Computed values

Within r2SCAN, the Zr_Hf-F_i associate in baddeleyite-type HfO2 (remark: Zr_Hf–F_i can rearrange into a lower defect; F_i can rearrange into a lower defect) is found to have a binding energy for Zr_Hf[0] + F_i[−1] -> (Zr_Hf–F_i)[−1] (positive if bound) of 0.08 eV.

The La_Zr-Mg_Hf associate in HfZrO4 [Pc] (modeled as an ordered alloy) was studied in r2SCAN (remark: the host may rearrange around La_Zr–Mg_Hf(0); the host may rearrange around Mg_Hf(+1); a lower state of Mg_Hf(+1) may be missing), where its binding energy for La_Zr[−1] + Mg_Hf[+1] -> (La_Zr–Mg_Hf)[0] (positive if bound) equals 1.39 eV.